Simulation summary

When Ca$_2$PdAuAs$_2$ [P-6m2] is calculated with r2SCAN, the density of states at the Fermi energy is 0.21 per eV per atom.